compound, space group, theory, result
In2 Mg1 Pd1 Pt2 Zr3, Amm2, r2SCAN, conventional cell volume (Z = 2) 347.0 Å³
Bi1 Pd2 Sb1, P6̄m2, PBEsol, conventional cell volume 84.68 Å³; number of atoms in the cell 4
Pd3 Zn1, I4/mmm, r²SCAN-L, conventional cell volume (Z = 2) 119.1 Å³
C₆H₄Se₄, P2₁/c, HSE06+D3, conventional cell volume 901.4 Å³; number of atoms in the cell 56
RaInO6I, P312, HSE06, conventional cell volume 150.2 Å³; number of formula units Z 1
Mn2 Na1 Sb1 Se1, P4mm, r2SCAN, conventional cell volume 133.7 Å³; number of atoms in the cell 5; volume per atom 26.73 Å³
Al1 Sb1, R3̄m, revTPSS, "conventional cell volume (hexagonal axes, 6 atoms) 132.2 Å³"
cubic perovskite KZnF₃, Pm3̄m, vdW-DF-C09, conventional cell volume 66.97 Å³; number of formula units Z 1